Calculated properties

RbCaCO3F (P-62m)
functional: r²SCAN
K_0: 55 GPa

MnF3 (C2/c), double counting: following, bands: r2scan, kelvin: 600
functional: r²SCAN+DMFT at 600 K, paramagnetic
paramagnetic bandgap E_g calculated with DMFT: 2.4 eV
maximum persistent local moment μ_loc (one Cartesian component, paramagnetic DMFT): 3.92 Bohr magnetons

PbCsPO4 (Pnma)
functional: r²SCAN
E_hull: 0.0 meV/atom
cohesive energy: 4.82 eV per atom
crystal density: 5.63 g cm⁻³
ΔH_f (incl. SOC): -2.167 eV per atom

NiAu2(CN)8·8H2O (P-1)
functional: HSE
theoretical minimum direct band gap: 4.90 eV
theoretical energy gap including spin-orbit interaction: 4.90 eV

SrNi2In5 (Immm)
functional: r²SCAN
bare intraband plasma frequency ħω_p: 4.40 eV
minimum unscreened plasma energy over polarizations: 3.93 eV
lowest bulk plasmon energy: 11.61 eV
LSPR quality factor −ε′/ε″ (λ = 633 nm): 0.28
solar absorptance α_s (opaque): 38 %
daylight transmittance of a 10 nm film: 26 %

luzonite-type In3GaAs4 (P-43m)
functional: r²SCAN+rVV10
α_V/3 at 300 K: 5.6 10⁻⁶/K
average linear CTE (300–1000 K): 6.0 10⁻⁶/K
coefficient of thermal expansion at 300 K in the full quasiharmonic approximation: 5.8 10⁻⁶/K
average Gruneisen parameter at 300 K: 0.71
isochoric temperature derivative of pressure at 300 K: 1.0 MPa/K
zero-point volume expansion: 0.32 % of volume

In3AuSc4 (P4/mmm)
functional: r²SCAN
bare intraband plasma frequency ħω_p: 3.79 eV
minimum unscreened plasma energy over polarizations: 3.63 eV
lowest bulk plasmon energy: 12.59 eV
solar absorptance α_s (opaque): 46 %
daylight transmittance of a 10 nm film: 27 %
energy width ΔE of the hyperbolic window: 0.00 eV

GaAc4Cl5 (Immm)
functional: HSE
theoretical energy gap including spin-orbit interaction: 0.00 eV

TaIr1.5Co1.5 (Pm-3m), random alloy
functional: r²SCAN
mixing enthalpy: 16.8 meV/atom
alloy interaction parameter: 0.090 eV per shared site
net spin magnetization: 0.33 μ_B/atom
crystal density: 17.04 g cm⁻³
volume in excess of the Vegard's law prediction: 2.4 %

Ga3RuBa (Cm)
functional: r²SCAN
mean Bader charge on barium atoms: 1.16 e
mean Bader charge on ruthenium atoms: -0.89 e
mean Bader charge on gallium atoms: -0.09 e

HgCs (P-1)
functional: r²SCAN
bare plasma frequency ω_pl: 1.83 eV
root mean square (RMS) electron velocity on the Fermi surface: 2.96 ×10⁵ m/s
ρ_0λ product: 47.2 ×10⁻¹⁶ Ω m²
ω_p,min: 1.68 eV
max. plasma freq.: 2.06 eV
ρλ product along the best axis: 38.3 ×10⁻¹⁶ Ω m²

TaK3F8 (P6_3mc)
functional: r²SCAN
α_e: 34.3
⟨ħω_LO⟩: 40 meV

a-Hf0.58La0.35Y0.07O1.79
functional: r²SCAN+rVV10
remark: a learned potential made the glass
mass per unit volume: 7.869 g cm⁻³
E: 107.567 GPa
average cation CN: 6.437
average nearest-neighbor bond length: 2.263 angstrom
formation energy E_f: -3.766 eV per atom

Al2SSe2 (I4_1md), under 1 GPa
functional: HSE
theoretical energy gap: 3.52 eV

Sr2ScIrO6 (C2/m)
functional: r²SCAN
T_C: 218 K
T_MF: 305 K
T_CW: 305 K
magnon bandwidth: 132 meV

Au3CoY4 (P4/mmm)
functional: r²SCAN+SOC
MAE/V: 0.66 MJ/m³
MAE: 0.73 meV per magnetic atom
μ₀M_spin: 0.06 T